Computed values

| Compound | Symmetry | Case | Method | Result |
|---|---|---|---|---|
| ZnAl2GeN4 | I-42m | - | HSE06 | calculated minimum direct band gap 4.23 eV |
| Y2SbH3 | C2/m | - | HSE06 | calculated minimum direct band gap 0.84 eV; calculated energy gap including spin-orbit interaction 0.53 eV; calculated min. direct gap (incl. SOC) 0.80 eV |
| SO2 | Aea2 | - | r2SCAN+rVV10 | calculated minimum direct band gap 3.57 eV |
| ScIrTe | F-43m | - | HSE06 | calculated minimum direct band gap 0.20 eV; calculated energy gap including spin-orbit interaction 0.00 eV; density 9.79 g/cc; energy relative to competing phases -9 meV per atom |
| CsK2VCl6 | R3 | - | HSE06 | calculated minimum direct band gap 3.21 eV |
| Gd(OH)2I | P2_1/m | - | r2SCAN+rVV10 | calculated minimum direct band gap 2.58 eV; calculated energy gap including spin-orbit interaction 2.19 eV |
| Cs2In2(Te4O10)(TeO3)2 | P-1 | structure from r2SCAN relaxation | HSE06 with spin-orbit coupling | calculated minimum direct band gap 4.39 eV |
| CsCrSe3 | P-1 | - | HSE06 | calculated minimum direct band gap 0.88 eV |
| Cd5PoS4 | I-4m2 | - | r2SCAN+rVV10 | calculated minimum direct band gap 0.34 eV; calculated energy gap including spin-orbit interaction 0.00 eV |
| CaZrSi2O7 | C2 | - | GW (G0W0@r2SCAN) | calculated minimum direct band gap 7.83 eV; quasiparticle residue at the top of the valence band 0.79; Z(CBM) 0.82; calculated energy gap including spin-orbit interaction 7.79 eV; calculated min. direct gap (incl. SOC) 7.83 eV |
| Ba5Pt2O9 | P321 | - | HSE06 | calculated minimum direct band gap 3.71 eV; calculated energy gap including spin-orbit interaction 3.56 eV; calculated min. direct gap (incl. SOC) 3.56 eV |
| KTlGeS3 | C2/m | - | HSE06 | calculated minimum direct band gap 2.84 eV; calculated energy gap including spin-orbit interaction 2.39 eV; calculated min. direct gap (incl. SOC) 2.80 eV |